We ran r2SCAN + spin-orbit coupling on Ti₃Co₂Au (P4/mmm) and found that its local orbital moment on Co for spin quantisation along the c axis is 0.042 μB, its local orbital moment on Au for spin quantisation along the c axis is 0.007 μB and its Co orbital moment for magnetization along the a axis is 0.041 μB.
When W₂FeB₂ (P4/mbm) is calculated with r2SCAN + spin-orbit coupling, the local orbital moment on Fe for spin quantisation along the c axis is 0.123 μB.
We ran r2SCAN + spin-orbit coupling on Ti₆Fe₅Pt (Cmmm) and found that its orbital moment μ_L of Pt for b-axis magnetisation is 0.038 μB.
We ran r2SCAN + spin-orbit coupling on VFe₂Co (F-43m) and found that its V orbital moment for magnetization along the a axis is -0.016 μB and its Co orbital moment for magnetization along the a axis is 0.059 μB.
When YHfCo₂Zn (Imm2) is calculated with r2SCAN + spin-orbit coupling, the local orbital moment on Co for spin quantisation along the c axis is 0.052 μB, the orbital moment μ_L of Hf for b-axis magnetisation is 0.000 μB and the orbital moment μ_L of Co for b-axis magnetisation is 0.057 μB.
When YTi₃Fe₈ (R3m) is calculated with r2SCAN + spin-orbit coupling, the local orbital moment on Y for spin quantisation along the c axis is -0.003 μB.
When Co₂TaIn (Fm-3m) is calculated with r2SCAN + spin-orbit coupling, the Co orbital moment for magnetization along the a axis is 0.055 μB and the Ta orbital moment for magnetization along the a axis is 0.002 μB.
We ran r2SCAN + spin-orbit coupling on CoPdPtAu (P4mm) and found that its local orbital moment on Co for spin quantisation along the c axis is 0.082 μB and its Co orbital moment for magnetization along the a axis is 0.059 μB.
We ran r2SCAN + spin-orbit coupling on NiVSe₄ (Cm) and found that its orbital moment μ_L of V for b-axis magnetisation is -0.029 μB.
We ran r2SCAN + spin-orbit coupling on Cr2NiRh5 (I4/mmm) and found that its local orbital moment on Ni for spin quantisation along the c axis is 0.066 μB, its Cr orbital moment for magnetization along the a axis is 0.002 μB and its Ni orbital moment for magnetization along the a axis is 0.052 μB.
We ran r2SCAN + spin-orbit coupling on Co₂Pd₂Pt (Immm) and found that its orbital moment μ_L of Co for b-axis magnetisation is 0.095 μB and its local orbital moment on Co for spin quantisation along the c axis is 0.083 μB.
When Ti₆WCo₅ (Cmmm) is calculated with r2SCAN + spin-orbit coupling, the orbital moment μ_L of W for b-axis magnetisation is -0.009 μB and the W orbital moment for magnetization along the a axis is -0.012 μB.
We ran r2SCAN + spin-orbit coupling on WFe₂Ni (I-4m2) and found that its local orbital moment on Ni for spin quantisation along the c axis is 0.030 μB and its Ni orbital moment for magnetization along the a axis is 0.029 μB.
We ran r2SCAN + spin-orbit coupling on YCo4Sb2 (P42/mnm) and found that its local orbital moment on Co for spin quantisation along the c axis is 0.089 μB and its Co orbital moment for magnetization along the a axis is 0.073 μB.
When TiV₂S₄ (C2/m) is calculated with r2SCAN + spin-orbit coupling, the orbital moment μ_L of V for b-axis magnetisation is -0.025 μB.
We ran r2SCAN + spin-orbit coupling on FePt4CuGa2 (P4/mmm) and found that its local orbital moment on Pt for spin quantisation along the c axis is 0.020 μB.
We ran r2SCAN + spin-orbit coupling on La₂CrC₂ (P4₂/mnm) and found that its local orbital moment on Cr for spin quantisation along the c axis is -0.016 μB and its Cr orbital moment for magnetization along the a axis is -0.012 μB.
We ran r2SCAN + spin-orbit coupling on Ti2CoRh (P4/mmm) and found that its local orbital moment on Ti for spin quantisation along the c axis is -0.004 μB, its local orbital moment on Co for spin quantisation along the c axis is 0.043 μB, its Ti orbital moment for magnetization along the a axis is -0.002 μB and its Co orbital moment for magnetization along the a axis is 0.043 μB.
We ran r2SCAN + spin-orbit coupling on NiPd4Cu5 (P4/mmm) and found that its local orbital moment on Ni for spin quantisation along the c axis is 0.065 μB and its Ni orbital moment for magnetization along the a axis is 0.063 μB.
When TiCr₂Co₉ (R3m) is calculated with r2SCAN + spin-orbit coupling, the local orbital moment on Ti for spin quantisation along the c axis is -0.011 μB.
We ran r2SCAN + spin-orbit coupling on CrFe14Ir (Cmmm) and found that its orbital moment μ_L of Cr for b-axis magnetisation is -0.004 μB and its local orbital moment on Cr for spin quantisation along the c axis is -0.006 μB.
We ran r2SCAN + spin-orbit coupling on Cr₃Ni₂Rh₃ (Immm) and found that its orbital moment μ_L of Ni for b-axis magnetisation is 0.008 μB and its local orbital moment on Ni for spin quantisation along the c axis is 0.012 μB.
When Y₆CoZn₅ (Immm) is calculated with r2SCAN + spin-orbit coupling, the orbital moment μ_L of Co for b-axis magnetisation is 0.062 μB and the Co orbital moment for magnetization along the a axis is 0.062 μB.
We ran r2SCAN + spin-orbit coupling on Fe₂CoCuN (P4/mmm) and found that its Cu orbital moment for magnetization along the a axis is 0.005 μB and its N orbital moment for magnetization along the a axis is 0.002 μB.
We ran r2SCAN + spin-orbit coupling on CrBO₃ (R-3c) and found that its local orbital moment on Cr for spin quantisation along the c axis is -0.024 μB and its Cr orbital moment for magnetization along the a axis is -0.026 μB.
We ran r2SCAN + spin-orbit coupling on V₂CrRh (P4/mmm) and found that its local orbital moment on V for spin quantisation along the c axis is -0.006 μB, its local orbital moment on Rh for spin quantisation along the c axis is -0.012 μB, its V orbital moment for magnetization along the a axis is -0.007 μB, its Cr orbital moment for magnetization along the a axis is -0.004 μB and its Rh orbital moment for magnetization along the a axis is -0.010 μB.
We ran r2SCAN + spin-orbit coupling on MoFeAs2 (Pmc21) and found that its Mo orbital moment for magnetization along the a axis is 0.000 μB, its orbital moment μ_L of Mo for b-axis magnetisation is -0.005 μB and its orbital moment μ_L of Fe for b-axis magnetisation is 0.057 μB.
When CdFe2I2Br6 (P-3) is calculated with r2SCAN + spin-orbit coupling, the Fe orbital moment for magnetization along the a axis is 0.113 μB.
We ran r2SCAN + spin-orbit coupling on MoFeB (Pnma) and found that its orbital moment μ_L of Fe for b-axis magnetisation is 0.053 μB.
When SrFePtO₆ (P312) is calculated with r2SCAN + spin-orbit coupling, the m_L(Fe) with the spin axis along [−0.06 0 1] is 0.015 μB, the m_L(Pt) with the spin axis along [−0.06 0 1] is 0.064 μB, the m_L(O) with the spin axis along [−0.06 0 1] is 0.007 μB, the m_L(Fe) with the spin axis along [1 0 0.05] is 0.008 μB, the m_L(Pt) with the spin axis along [1 0 0.05] is 0.068 μB and the m_L(O) with the spin axis along [1 0 0.05] is 0.011 μB.
We ran r2SCAN + spin-orbit coupling on NiPd₂Cu₂ (C2/m) and found that its orbital moment μ_L of Ni for b-axis magnetisation is 0.068 μB.
We ran r2SCAN + spin-orbit coupling on BaNi₃Cu₂ (P6/mmm) and found that its local orbital moment on Ni for spin quantisation along the c axis is 0.028 μB and its Ni orbital moment for magnetization along the a axis is 0.027 μB.